Simulation summary

formula	symmetry	case	functional	remark	result
Sr3AlO	Pm-3m	on the lattice of Sr3InO	GGA-PBEsol	-	lowest optical phonon frequency at Γ (imaginary shown as negative) 81.61 cm-1
cerium tantalum sulfide (Ce8TaS17)	C2/m, No. 12	-	r²SCAN	-	Ce 5d partial density of states at the Fermi level per eV per Ce atom 0.037; Ce 4f partial density of states at the Fermi level per eV per Ce atom 2.77; Ta 5d partial density of states at the Fermi level per eV per Ta atom 0.090; S 3p partial density of states at the Fermi level per eV per S atom 0.058
sodium perruthenate	I4_1/a, No. 88	-	r²SCAN	-	largest sphere-integrated spin magnetic moment 0.35 μ_B
Sc5Pt9Ge7	P-6	-	r²SCAN	-	mean Bader charge on scandium atoms 1.66 e; mean Bader charge on platinum atoms -1.01 e; mean Bader charge on germanium atoms 0.12 e
V4Rh16Zn19Ge	Pm	-	r²SCAN	the magnetic order is undecided	maximum local magnetic moment 0.29 μ_B; μ0M 0.00 T; magnitude of the spin polarisation of the Fermi-level density of states 0.00 %; energy advantage of parallel spin alignment over the best alternative arrangement -2 meV per magnetic atom
ScAuGa2	Cmcm	-	r²SCAN	-	Sc 3d electron count per atom (filled states) 1.9; centre of gravity of the occupied Sc 3d states with respect to the Fermi energy -2.26 eV; Au 5d electron count per atom (filled states) 9.5; centre of gravity of the occupied Au 5d states with respect to the Fermi energy -5.92 eV; Ga 4s electron count per atom (filled states) 1.1; centre of gravity of the occupied Ga 4s states with respect to the Fermi energy -7.39 eV
yttrium cobalt boride (YCoB4)	I4/mmm, No. 139	-	r²SCAN	metallic, and in good metals electrons carry most of the heat	ratio of bulk to shear moduli (K/G) 1.27; longitudinal sound velocity vL 8.83 km s⁻¹; sound velocity vT (shear mode) 5.47 km s⁻¹; mean sound velocity vm 6.04 km s⁻¹; Debye temperature 836 K; minimum lattice thermal conductivity 2.4 W m-1 K-1
GaSb3Se6	Cmc2_1, No. 36	-	HSE	-	calculated Eg (direct) 1.53 eV; calculated band gap including spin-orbit coupling 1.36 eV; calculated smallest direct gap including spin–orbit coupling (SOC) 1.46 eV
barium cobalt ruthenium oxide (BaCoRuO5)	P-1, No. 2	-	r2SCAN+U	-	m(Co) 2.69 μ_B
Tl2GeBr4	C2/m, No. 12	-	r2SCAN+rVV10 shifted to the HSE06 gap	-	n(0) 2.41; optical dielectric constant 5.83; 589 nm refractive index 2.61; long-wavelength refractive-index anisotropy 0.140; birefringence at 589 nm 0.193; threshold energy for direct absorption of 1 per micrometer 2.44 eV
Ba6Sb2AsTe	P2_1/c, No. 14	-	r2SCAN+rVV10	-	Ba 5d partial density of states at the Fermi level per eV per Ba atom 0.32; Sb 5s partial density of states at the Fermi level per eV per Sb atom 0.008; Sb 5p partial density of states at the Fermi level per eV per Sb atom 0.053; As 4s partial density of states at the Fermi level per eV per As atom 0.009; As 4p partial density of states at the Fermi level per eV per As atom 0.051; Te 5s partial density of states at the Fermi level per eV per Te atom 0.008
amorphous O-In-Ga-Zn (14.3 at.% In, 14.3 at.% Ga and 14.3 at.% Zn, balance O)	-	substitutional Ir impurity at the In site (IrIn), mean value for the sites sampled	HSE	this method missed its lab check; a learned potential made the glass; often inside a band	vertical CTL (+1 → 0) vs. VBM 3.03 eV; E_CBM − ε_vert(+1→0) -0.32 eV
niobium phosphide (Nb3P)	P4_2/n, No. 86	(110) surface plane	r²SCAN	-	work function 3.4 eV
BaMnBiF	P4/nmm	-	r2SCAN+rVV10	-	net magnetization 0.0 μB per atom
titanium nickel palladium germanide (Ti2NiPdGe2)	Pm, No. 6	-	r²SCAN	-	energy above the ground-state hull 48 meV per atom; energy of cohesion 5.01 eV per atom; density 7.01 g/cm³
intermetallic YPt2Sn	P6_3/mmc, No. 194	(10-13) surface plane	r²SCAN	-	work function 3.9 eV